Calculated properties

At the TPSS level, Ta3W2Ru intermetallic (space group P4/mmm, No. 123) shows a unit cell volume of 98.49 Å³ and a number of atoms in the cell of 6.